First-principles data

Calculations on In3AlP3Bi in Amm2 with DFT-LDA yield a cell volume V (Z = 2) of 352.8 Å³.
With HISS, we obtain for NiPbO3 in R-3 (remark: doubtful: it relaxed to a cell whose proportions differ from the given one's by over 8%) a unit cell volume (hexagonal axes, Z = 6) of 480.1 Å³.
With DFT (r2SCAN), we obtain for AuHLaSb in P3m1, no. 156 a conventional cell volume of 84.27 Å³ and a number of formula units Z of 1.
With DFT (r2SCAN), we obtain for In<sub>2</sub>Li<sub>9</sub>N<sub>5</sub> in P-1, no. 2 a unit cell volume (Z = 2) of 327.4 Å³.
Calculations on In<sub>5</sub>LiS<sub>8</sub> in F-43m, no. 216 with r2SCAN+rVV10 yield a volume of the conventional unit cell (Z = 4) of 1255 Å³.
Calculations on W2Au3Zn in P4/mmm with DFT (PBEsol) yield a volume of the conventional unit cell of 94.60 Å³ and a number of formula units Z of 1.
Calculations on Ba<sub>2</sub>Pb<sub>3</sub>S<sub>6</sub>Sn in C2, no. 5 with PET-MAD-S 1.6 (machine-learned potential) yield a cell volume V of 694.3 Å³ and a number of atoms in the cell of 24.
Calculations on Au<sub>2</sub>Mg<sub>3</sub>Pt in P4/mmm, no. 123 with DFT (r2SCAN) yield a unit cell volume of 100.9 Å³ and a number of formula units Z of 1.
Calculations on Pr<sub>2</sub>Rb<sub>3</sub>S<sub>6</sub>Tb in C2/m, no. 12 with r2SCAN+rVV10 yield a unit cell volume (Z = 2) of 690.2 Å³.
With PET-MAD-S 1.6 (machine-learned potential), we obtain for tetragonal K2SnBr6 in P4/mnc a volume of the conventional unit cell (18 atoms) of 594.0 Å³ and a volume per atom of 33.00 Å³.
Calculations on GeO<sub>8</sub>SiZr<sub>2</sub> in I-4, no. 82 with PET-OMat-S (machine-learned potential) yield a unit cell volume of 250.1 Å³ and a number of formula units Z of 2.
With r2SCAN+D4, we obtain for Ba4SbTe2Cl in I4/mmm a conventional cell volume (Z = 2) of 672.9 Å³.